Q: What does r2SCAN give for WPd$_{14}$Cu intermetallic (space group #123)?
A: The unscreened Drude plasma frequency ħω_p is 3.88 eV, the smallest principal Drude plasma energy ħω_p is 3.33 eV, the lowest plasmon energy is 8.12 eV, the plasmonic FOM (−Re ε/Im ε) at 633 nm is 0.69, the solar absorptance of an opaque sample is 28 % and the visible transmittance T$_{vis}$ at a film thickness of 10 nm is 18 %.

Task: estimate the r2SCAN result for Sr$_{2}$Pd$_{5}$Ga$_{5}$ intermetallic (space group #47).
Answer: unscreened Drude plasma frequency ħω_p 4.69 eV, smallest principal Drude plasma energy ħω_p 4.06 eV, lowest plasmon energy 12.91 eV, plasmonic FOM (−Re ε/Im ε) at 633 nm 0.82, solar absorptance of an opaque sample 32 % and visible transmittance T$_{vis}$ at a film thickness of 10 nm 40 %

Q: What does r2SCAN give for CaMg$_{6}$In$_{6}$ intermetallic (space group #71)?
A: The unscreened Drude plasma frequency ħω_p is 4.88 eV, the smallest principal Drude plasma energy ħω_p is 4.15 eV, the lowest plasmon energy is 11.28 eV, the plasmonic FOM (−Re ε/Im ε) at 633 nm is 0.78, the solar absorptance of an opaque sample is 23 % and the visible transmittance T$_{vis}$ at a film thickness of 10 nm is 14 %.

Task: estimate the r2SCAN result for zirconium antimonide (ZrSb) (space group #198).
Answer: unscreened Drude plasma frequency ħω_p 3.80 eV, lowest plasmon energy 17.26 eV, solar absorptance of an opaque sample 51 %, visible transmittance T$_{vis}$ at a film thickness of 10 nm 26 % and ⟨ε$_{2}$^inter⟩ (800–2500 nm) 18